First-principles data

We ran r2SCAN+D3(BJ)-ATM on SrCaIn4O8 (space group #216) and found that its unit cell volume is 819.4 Å³ and its number of formula units Z is 4. When WV3N4 (space group #164) is calculated with PET-MAD-S 1.6 (machine-learned potential), the cell volume V (8 atoms) is 71.66 Å³. When KZn2 (space group Fd-3m) is calculated with r²SCAN, the volume of the conventional unit cell (24 atoms) is 564.0 Å³. When Sn3SSe2 (space group #65) is calculated with PET-MAD-S 1.6 (machine-learned potential), the unit cell volume is 637.2 Å³, the number of atoms in the cell is 24 and the volume per atom is 26.55 Å³.